Computed values

Within MACE-MPA-0 (machine-learned potential), BaCaNi₂Si₂ (P4mm) is found to have a minimum optical phonon frequency ω_min at the Γ point (imaginary modes negative) of 60.29 1/cm.
Within PET-OMAD-S (machine-learned potential), TaNbSi₂C₄ (P3m1) is found to have a minimum optical phonon frequency ω_min at the Γ point (imaginary modes negative) of 63.34 1/cm.
MgSc₃O (Pm3̄m) was studied in optB88-vdW, where its minimum optical phonon frequency ω_min at the Γ point (imaginary modes negative) equals 197.5 1/cm.
SO₃ (P2₁/c) ((001)-plane biaxial strain: +2.25%, cell clamped out of plane) was studied in HSE06+D3(BJ), where its minimum optical phonon frequency ω_min at the Γ point (imaginary modes negative) equals 38.31 1/cm.
Experimentally, unstrained SiC (phase not stated) has a thermal conductivity of 4.9 W/(cm K) (approximate). Within r2SCAN, SiC (Imm2) ((100) plane strained biaxially by +0.8%) is found to have a minimum optical phonon frequency ω_min at the Γ point (imaginary modes negative) of 271.9 1/cm, a κ_l,avg (300 K) of 206.1 W m-1 K-1 and a κ_l,avg (300 K, no isotope scattering) of 225.1 W m-1 K-1.
3R-MoS₂ (+2% [11̄00] uniaxial strain, lateral dimensions fixed) was studied in PET-MAD-S 1.6+D3(BJ) (machine-learned potential), where its minimum optical phonon frequency ω_min at the Γ point (imaginary modes negative) equals 259.5 1/cm.
CdZn₅S₃Te₃ (P3m1) was studied in r2SCAN, where its minimum optical phonon frequency ω_min at the Γ point (imaginary modes negative) equals 22.94 1/cm, its κ_l,avg (300 K) equals 3.739 W m-1 K-1, its lattice thermal conductivity perpendicular to the c axis at room temperature equals 4.519 W m-1 K-1 and its κ_l,avg (300 K, no isotope scattering) equals 3.827 W m-1 K-1.
GaSb₃SeTe₅ (Pm) was studied in PET-OMat-S+D3(BJ) (machine-learned potential), where its minimum optical phonon frequency ω_min at the Γ point (imaginary modes negative) equals 33.20 1/cm.
Within PBEsol, Rb₂K₂CdSb₂ (R3̄m) is found to have a minimum optical phonon frequency ω_min at the Γ point (imaginary modes negative) of 23.95 1/cm.
Within SevenNet-l3i5 (machine-learned potential), MgPdNiIn (F4̄3m) is found to have a minimum optical phonon frequency ω_min at the Γ point (imaginary modes negative) of 117.2 1/cm.
Within r2SCAN, CdZn₂Te₃ (Cc) ((001)-plane biaxial strain: +1.5%, cell clamped out of plane) is found to have a minimum optical phonon frequency ω_min at the Γ point (imaginary modes negative) of 38.17 1/cm, an average ε_∞ of 7.853 and a directionally averaged long-wavelength refractive index of 2.802.
Cd2Zn3Te5 (R3m) was studied in PET-OMAD-S (machine-learned potential), where its minimum optical phonon frequency ω_min at the Γ point (imaginary modes negative) equals 24.14 1/cm, its κ_l,avg (300 K) equals 3.836 W m-1 K-1, its lattice thermal conductivity perpendicular to the c axis at room temperature equals 4.303 W m-1 K-1 and its κ_l,avg (300 K, no isotope scattering) equals 3.913 W m-1 K-1.